Computed values

DFT-PBEsol predicts that BaIr2Ni (#160) has a unit cell volume (hexagonal axes) of 264.5 Å³ and a number of formula units Z of 3.
PET-OMat-S (machine-learned potential) predicts that Au3In4Sb2 (#71) has a unit cell volume (18 atoms) of 464.5 Å³.
r²SCAN+rVV10 gives Hg2CdSeS2 (Cmc21) a unit cell volume of 635.8 Å³ and a number of formula units Z of 4.
DFT-PBEsol gives Ca2SnS3O (#26) a unit cell volume (14 atoms) of 278.9 Å³.
HISS predicts that Ag2CuIn2 (#139) has a unit cell volume (Z = 2) of 191.8 Å³.
DFT-r2SCAN gives Zr3Ti6CN2 (#12) a unit cell volume (24 atoms) of 369.1 Å³ and a volume per atom of 15.38 Å³.
r²SCAN+rVV10 gives LiLa3Y3Al3Te2Se12 (#143) a unit cell volume of 616.6 Å³ and a number of atoms in the cell of 24.
DFT-PBE predicts that SnSiO4 (#47) has a unit cell volume of 125.2 Å³ and a number of atoms in the cell of 12.
HISS predicts that Ti2Au (#139) has a unit cell volume of 100.6 Å³, a number of formula units Z of 2 and a volume per atom of 16.77 Å³.
SevenNet-l3i5 (machine-learned potential) predicts that K5PS (#123) has a unit cell volume of 229.3 Å³ and a number of formula units Z of 1.
DFT-PBEsol predicts that Mg3NBi (#221) has a unit cell volume (Z = 1) of 84.89 Å³.
MACE-MPA-0 (machine-learned potential) predicts that zincblende aluminium arsenide (#216) has a unit cell volume (Z = 4) of 187.0 Å³.